NaCd$_{2}$AlS$_{4}$ in I-42m
functional: HSE
calculated minimum direct band gap: 3.11 eV
calculated fundamental gap including spin–orbit effects: 3.06 eV

Ni$_{3}$GeTe$_{2}$ in P6$_{3}$/mmc
functional: r2SCAN+rVV10
compression modulus: 58 GPa

CdZn4Se4Te in Imm2, at 1.5 GPa
functional: Stillinger-Weber (force field)
frequency of the lowest Γ-point optical mode (negative values denote imaginary frequencies): 49.22 cm⁻¹

AgHf$_{4}$S$_{8}$ in F-43m
functional: r²SCAN
elastic modulus c$_{11}$: 88.1 GPa
elastic modulus c$_{12}$: 53.7 GPa
elastic modulus c$_{44}$: 34.8 GPa

PdZnO$_{2}$ in R-3m
functional: PBEsol+DMFT
long-time d-shell moment in the paramagnet (maximum over sites): 0.076 Bohr magnetons
largest unscreened (instantaneous) d-shell local moment: 0.945 Bohr magnetons
QP mass enhancement: 1.077

BaSi2-type BaGe$_{2}$
functional: r²SCAN
high-frequency dielectric constant: 11.53
lowest zone-centre optical mode frequency: 44 cm⁻¹
highest zone-centre vibrational frequency including the LO shift: 289 cm⁻¹
highest principal value of the static permittivity tensor ε(0): 19.6

AsTe in I4/mmm
functional: HSE
calculated E$_{gap}$: 0.00 eV

CaPtGa in P63/mmc
functional: MS2
calculated E$_{gap}$: 0.00 eV

Ti2Cu2Zn in Cmmm
functional: r²SCAN
net magnetization: 0.00 μ_B/atom

Ba2CuN2 in I4/mmm
functional: r²SCAN
unscreened Drude plasma energy: 2.04 eV
minimum unscreened plasma energy over polarizations: 0.19 eV
lowest plasmon energy: 1.18 eV
transparency bandwidth above the plasmon resonance: 0.66 eV
solar absorptance of an opaque sample: 70 %
visible light transmission (VLT) through a 10 nm film: 77 %

Ba$_{3}$SrRu$_{2}$O$_{9}$ in C2/c, evaluated at temperature T = 300 K
functional: r²SCAN
cutoff frequency for 50% of the phonon heat transport in 100 nm grains: 67 cm⁻¹
cutoff frequency for 90% of the phonon heat transport in 100 nm grains: 479 cm⁻¹

AlN(10-10)–LaSn$_{3}$ interface
functional: r2SCAN with HSE06 band edges
remark: this method failed its lab check
E$_{c}$ − E$_{F}$ at the interface: 2.39 eV
E$_{F}$ − E$_{v}$ at the interface: 3.22 eV

Ti$_{5}$Si$_{4}$(001)/AlGaAs$_{2}$(100) [zincblende (110)] interface
functional: r2SCAN+rVV10
remark: this method failed a lab check: work of separation
W$_{sep}$: 1.73 J/m²

KNaReH9 in Pnma
functional: r²SCAN
rms displacement u$_{rms}$ of Re along [100] at T = 298 K: 0.109 angstrom
Re rms displacement from equilibrium along b, ⟨u_b²⟩^(1/2), at 298 K: 0.108 angstrom
root mean square atomic displacement (Re, ∥ c, 298 K): 0.111 angstrom
rms displacement u$_{rms}$ of H along [100] at T = 298 K: 0.198 angstrom
H rms displacement from equilibrium along b, ⟨u_b²⟩^(1/2), at 298 K: 0.189 angstrom
root mean square atomic displacement (H, ∥ c, 298 K): 0.203 angstrom

Cu3Au-type MnNi$_{3}$
functional: r²SCAN
G: 100 GPa
E: 256 GPa

WAl$_{2}$ in Cmcm, at 6 GPa
functional: optB88-vdW
frequency of the lowest Γ-point optical mode (negative values denote imaginary frequencies): 124.3 cm⁻¹

Na6TePo2 in Immm
functional: HSE
calculated E$_{gap}$: 2.20 eV

Ba$_{3}$SrPa$_{2}$O$_{9}$ in C2
functional: r²SCAN
effective electron mass in the c direction: 8.8 m0
conduction-band effective mass along b: 35 m0

Sn4GeSe5 in I4
functional: r2SCAN+rVV10
principal component of the electric field gradient at the tin site: -1.46 ×10²¹ V/m²
electric field gradient asymmetry η at the tin nucleus: 0.23
principal component of the electric field gradient at the germanium site: -3.98 ×10²¹ V/m²
electric field gradient asymmetry η at the germanium nucleus: 0.00
Ge quadrupolar coupling magnitude: 18.9 MHz
frequency of the uppermost Ge NQR line: 3.14 MHz

ordered TaSb$_{1.5}$As$_{0.5}$ in P1
functional: SOGGA
remark: doubtful: it includes the strain energy of another functional's geometry
energy relative to the composition-weighted average of TaAs$_{2}$ and TaSb$_{2}$ in their C2/m forms: 7.189 meV atom⁻¹

SiGe(110)–Hf$_{2}$Au interface
functional: r²SCAN
specific interfacial energy: 0.38 J/m²

Bi$_{2}$SiS$_{5}$ in P-1
functional: r2SCAN+rVV10
formation enthalpy: -0.53 eV per atom

CaMoO3 in C2/c
functional: r2SCAN+U
principal component of the electric field gradient at the calcium site: -3.25 ×10²¹ V/m²
electric field gradient asymmetry η at the calcium nucleus: 0.67
Ca quadrupolar coupling magnitude: 3.21 MHz
frequency of the uppermost Ca NQR line: 0.655 MHz

AgHg$_{2}$AlSe$_{4}$(100) slab in I-42m, 9.0 Å thick film
functional: rMS-RPBEl
surface electron affinity: 4.42 eV